InPdPt2 (space group P4/mmm, No. 123); r2SCAN meta-GGA; ħω_ph at 50% of cumulative ρ(77 K) 10 meV
D019 GaTi3 (space group P63/mmc, No. 194); r2SCAN meta-GGA; ħω_ph at 50% of cumulative ρ(77 K) 20 meV
As2KRh2 (space group I4/mmm, No. 139); r2SCAN meta-GGA; ħω_ph at 50% of cumulative ρ(77 K) 14 meV